DFT results

Q: What does DFT (r2SCAN) give for IrZnAs (space group C2/m)?
A: The volume per atom is 16 Å³ per atom.

Task: estimate the EV93 result for a sheet of SnHgSe2 (two layers, parallel, Se over Se) (remark: doubtful).
Answer: EA 3.6 eV

Q: What does DFT (r2SCAN) give for SrBiO(BO3) (space group P21/c, No. 14)?
A: The C44 is 33.0 GPa, the C55 is 43.9 GPa, the C66 is 37.7 GPa, the C15 is 3.6 GPa, the C25 is -4.4 GPa and the C35 is 4.5 GPa.

Q: What does optB88-vdW give for Si6GeCSn4 (space group C2) (+2.4% biaxial strain in the (001) plane, other dimensions held)?
A: The theoretical bandgap is 0.0 eV.

Q: What does DFT (r2SCAN) give for CrFe4Co10Ge5 (space group R-3m, No. 166)?
A: The ρλ along the worst axis is 31.4 ×10⁻¹⁶ Ω m² and the transport spin polarization is 100 %.

Q: What does r²SCAN+rVV10 give for Sc at the Sb position in rhombohedral Sb2Te3 (space group R-3m, No. 166) (1 in 14)?
A: The lattice parameter a is 4.275 angstrom, the c lattice constant is 31.01 angstrom, the average distance from the impurity site to the 6 nearest atoms is 2.956 angstrom and the volume change per atom is -0.214 %.

Task: estimate the DFT (r2SCAN) result for Y2Pt2Si3 (space group Cmcm, No. 63).
Answer: lightness (L*) 74, a* value 3, CIE b* -1 and CIELAB chroma C* 3

Q: What does DFT (r2SCAN) give for Sn3P4(11-20) surface (space group R-3m, No. 166) (8.2 Å film)?
A: The surface EA is 4.8 eV.